Computed values

* CsAuBr2Cl6 (P1): r2SCAN+rVV10 unit cell volume 309.6 Å³, number of formula units Z 1
* Mg4NiAg (P4/mmm): r²SCAN unit cell volume (Z = 1) 107.1 Å³